Ti3Cu3Ga2 (Pmmm) by DFT (r2SCAN) => reflectivity at 450 nm 44 %, reflectivity at 550 nm 50 %, reflectivity at 633 nm 52 %, reflectivity at 650 nm 52 %